[r2SCAN+rVV10] Rb₄CaSb₂ (R-3m): volume of the unit cell (hexagonal axes) = 1139 Å³, number of atoms in the cell = 21
[MACE-MPA-0 (machine-learned potential)] Mg2CdZn3S6 (P31m): volume of the conventional unit cell = 265.9 Å³, number of formula units Z = 1
[r2SCAN] BaTb₂O₄ (Pnma): cell volume (28 atoms) = 441.6 Å³
[r2SCAN+rVV10] Lu2Te3 (Fddd): unit cell volume = 2601 Å³, number of formula units Z = 16